First-principles data

Zr3Pd2N (Cmmm) by r2SCAN -> free-carrier plasma energy without interband screening 3.34 eV, smallest eigenvalue of the unscreened plasma frequency tensor 2.88 eV, lowest plasmon energy 12.66 eV, fraction of incident sunlight absorbed by an opaque specimen 44 %, visible light transmission (VLT) through a 10 nm film 26 %, width of the photon-energy range with hyperbolic dispersion 0.00 eV
ZnNi₂Si₂ (P3̄m1, no. 164) by r2SCAN -> free-carrier plasma energy without interband screening 5.20 eV, lowest plasmon energy 18.80 eV, fraction of incident sunlight absorbed by an opaque specimen 48 %, visible light transmission (VLT) through a 10 nm film 24 %, width of the photon-energy range with hyperbolic dispersion 0.00 eV, average imaginary part of the interband relative permittivity (800–2500 nm) 14